Computed values

formula; space group; method; result
cubic Ba₆Sn₂NF; Fm3̄m; r2SCAN+rVV10; "avg. Bader vol. (Ba) 29.8 Å^3; avg. Bader vol. (Sn) 60.2 Å^3; avg. Bader vol. (N) 17.8 Å^3; avg. Bader vol. (F) 14.7 Å^3"
monoclinic Co₂RhTe₆; C2/m; r2SCAN; "avg. Bader vol. (Co) 12.5 Å^3; avg. Bader vol. (Rh) 17.7 Å^3; avg. Bader vol. (Te) 27.1 Å^3"
tetragonal Co₂Pt; I4/mmm; r2SCAN; "avg. Bader vol. (Co) 10.5 Å^3; avg. Bader vol. (Pt) 16.3 Å^3"
tetragonal Au₅Bi₄; I4/mmm; r2SCAN; "avg. Bader vol. (Au) 22.2 Å^3; avg. Bader vol. (Bi) 25.4 Å^3"
monoclinic HfCo₃Si₂; C2/m; r2SCAN; "avg. Bader vol. (Hf) 13.0 Å^3; avg. Bader vol. (Co) 12.6 Å^3; avg. Bader vol. (Si) 12.4 Å^3"
orthorhombic Li₂Mg₃H₈; Cmce; r2SCAN; "avg. Bader vol. (Li) 4.0 Å^3; avg. Bader vol. (Mg) 5.8 Å^3; avg. Bader vol. (H) 14.0 Å^3"
V3B4; Immm; r2SCAN; "avg. Bader vol. (V) 8.6 Å^3; avg. Bader vol. (B) 8.3 Å^3"
orthorhombic Sc₆Co₂Ru; Immm; r2SCAN; "avg. Bader vol. (Sc) 14.1 Å^3; avg. Bader vol. (Co) 24.3 Å^3; avg. Bader vol. (Ru) 35.9 Å^3"
hexagonal Ta₆NiSn₂; P6̄2m; r2SCAN; "avg. Bader vol. (Ta) 17.1 Å^3; avg. Bader vol. (Ni) 14.6 Å^3; avg. Bader vol. (Sn) 22.4 Å^3"
orthorhombic Ba₃Sr₄In₄; Immm; r2SCAN; "avg. Bader vol. (Ba) 36.7 Å^3; avg. Bader vol. (Sr) 25.9 Å^3; avg. Bader vol. (In) 63.6 Å^3"
monoclinic RbCuPuTeSe₂; P2₁/m; r2SCAN+rVV10; "avg. Bader vol. (Rb) 28.1 Å^3; avg. Bader vol. (Cu) 15.0 Å^3; avg. Bader vol. (Pu) 20.4 Å^3; avg. Bader vol. (Te) 41.8 Å^3; avg. Bader vol. (Se) 36.1 Å^3"
orthorhombic ScMgRh; Pnma; r2SCAN; "avg. Bader vol. (Sc) 12.1 Å^3; avg. Bader vol. (Mg) 6.5 Å^3; avg. Bader vol. (Rh) 36.2 Å^3"
tetragonal La₂Ni₃AgSb₄; P4̄m2; r2SCAN; "avg. Bader vol. (La) 22.7 Å^3; avg. Bader vol. (Ni) 15.7 Å^3; avg. Bader vol. (Ag) 19.6 Å^3; avg. Bader vol. (Sb) 25.3 Å^3"
monoclinic TiV₄Mn; C2/m; r2SCAN; "avg. Bader vol. (Ti) 11.2 Å^3; avg. Bader vol. (V) 13.9 Å^3; avg. Bader vol. (Mn) 16.6 Å^3"
orthorhombic Cr₂FeIr; Immm; r2SCAN; "avg. Bader vol. (Cr) 10.8 Å^3; avg. Bader vol. (Fe) 11.6 Å^3; avg. Bader vol. (Ir) 20.0 Å^3"
orthorhombic YbAsS; Pnma; r2SCAN; "avg. Bader vol. (Yb) 15.0 Å^3; avg. Bader vol. (As) 23.9 Å^3; avg. Bader vol. (S) 25.9 Å^3"
triclinic C₁₂H₃₄Cl₂N₄O₂P₂Pt; P1̄; r2SCAN+rVV10; "avg. Bader vol. (N) 14.0 Å^3; avg. Bader vol. (H) 5.6 Å^3; avg. Bader vol. (Pt) 25.4 Å^3; avg. Bader vol. (C) 10.0 Å^3; avg. Bader vol. (P) 9.6 Å^3; avg. Bader vol. (O) 21.0 Å^3"
MgZn4; Cmcm; r2SCAN; "avg. Bader vol. (Mg) 6.1 Å^3; avg. Bader vol. (Zn) 18.0 Å^3"
orthorhombic V₂Ni₃Rh₃; Pmmm; r2SCAN; "avg. Bader vol. (V) 9.1 Å^3; avg. Bader vol. (Ni) 11.4 Å^3; avg. Bader vol. (Rh) 15.3 Å^3"
C4H10Cl4S2Te; P21; r2SCAN+rVV10; "avg. Bader vol. (C) 9.8 Å^3; avg. Bader vol. (H) 6.0 Å^3; avg. Bader vol. (Te) 18.5 Å^3; avg. Bader vol. (S) 22.3 Å^3; avg. Bader vol. (Cl) 33.1 Å^3"
monoclinic La₃SbO₃; C2/m; r2SCAN; "avg. Bader vol. (La) 21.2 Å^3; avg. Bader vol. (Sb) 44.0 Å^3; avg. Bader vol. (O) 16.0 Å^3"
SrCaMnWO6; F-43m; r2SCAN+U; "avg. Bader vol. (Sr) 16.4 Å^3; avg. Bader vol. (Ca) 13.4 Å^3; avg. Bader vol. (Mn) 8.7 Å^3; avg. Bader vol. (W) 8.2 Å^3; avg. Bader vol. (O) 13.6 Å^3"
hexagonal Mn₅Sb₄; P6̄m2; r2SCAN; "avg. Bader vol. (Mn) 13.7 Å^3; avg. Bader vol. (Sb) 29.4 Å^3"
monoclinic MgInSn; P2/m; r2SCAN; "avg. Bader vol. (Mg) 8.2 Å^3; avg. Bader vol. (In) 29.8 Å^3; avg. Bader vol. (Sn) 35.5 Å^3"
tetragonal LiBaTe₂; P4/nmm; r2SCAN+rVV10; "avg. Bader vol. (Li) 4.0 Å^3; avg. Bader vol. (Ba) 28.6 Å^3; avg. Bader vol. (Te) 46.4 Å^3"
monoclinic K₂Ba₂USe₆; C2/m; r2SCAN+rVV10; "avg. Bader vol. (K) 22.9 Å^3; avg. Bader vol. (Ba) 28.6 Å^3; avg. Bader vol. (U) 18.9 Å^3; avg. Bader vol. (Se) 42.4 Å^3"
orthorhombic Ti₂Co₂Sn; Cmmm; r2SCAN; "avg. Bader vol. (Ti) 10.7 Å^3; avg. Bader vol. (Co) 15.2 Å^3; avg. Bader vol. (Sn) 25.6 Å^3"
monoclinic NaTl₅I₆; C2/m; r2SCAN+rVV10; "avg. Bader vol. (Na) 10.7 Å^3; avg. Bader vol. (Tl) 33.6 Å^3; avg. Bader vol. (I) 51.1 Å^3"
hexagonal ScFe₃Si₂; P6/mmm; r2SCAN; "avg. Bader vol. (Sc) 10.9 Å^3; avg. Bader vol. (Fe) 13.4 Å^3; avg. Bader vol. (Si) 14.7 Å^3"
monoclinic FrBaAsSe₄; P2₁/m; r2SCAN+rVV10; "avg. Bader vol. (Fr) 43.7 Å^3; avg. Bader vol. (Ba) 27.5 Å^3; avg. Bader vol. (As) 17.1 Å^3; avg. Bader vol. (Se) 37.8 Å^3"
rhombohedral MgZnIn₂; R3̄m; r2SCAN; "avg. Bader vol. (Mg) 8.5 Å^3; avg. Bader vol. (Zn) 18.2 Å^3; avg. Bader vol. (In) 30.5 Å^3"
monoclinic CsSi(P₂O₇)F; P2₁; r2SCAN; "avg. Bader vol. (Cs) 37.2 Å^3; avg. Bader vol. (Si) 2.4 Å^3; avg. Bader vol. (P) 2.8 Å^3; avg. Bader vol. (O) 15.3 Å^3; avg. Bader vol. (F) 15.0 Å^3"